Task: estimate the harmonic phonons (r2SCAN+U, with PBEsol+U's Born charges) result for LiNi2O4 (Imma).
Answer: r2SCAN+U vibrational entropy S_vib at 298 K 89.6 J/(mol K), min ωph(q) over cell-doubling q (r2SCAN+U, < 0 if imaginary) 88 cm⁻¹, ratio of upper to lower edge of the lowest phonon band gap (r2SCAN+U, 1 if no gap) 1, r2SCAN+U wavenumber of the highest optical mode at Γ excluding the non-analytical term 677 cm⁻¹, r2SCAN+U most negative phonon frequency (0 if no imaginary modes) 0 cm⁻¹ and r2SCAN+U frequency of the lowest zone-center optical mode (imaginary reported as negative) 196 cm⁻¹

Q: What does harmonic phonons (r2SCAN+U, with PBEsol+U's Born charges) give for La7Mo7O30 (R-3)?
A: The r2SCAN+U vibrational entropy S_vib at 298 K is 928 J/(mol K), the min ωph(q) over cell-doubling q (r2SCAN+U, < 0 if imaginary) is 43 cm⁻¹, the ratio of upper to lower edge of the lowest phonon band gap (r2SCAN+U, 1 if no gap) is 1.04, the r2SCAN+U wavenumber of the highest optical mode at Γ excluding the non-analytical term is 877 cm⁻¹, the r2SCAN+U most negative phonon frequency (0 if no imaginary modes) is 0 cm⁻¹ and the r2SCAN+U frequency of the lowest zone-center optical mode (imaginary reported as negative) is 63 cm⁻¹.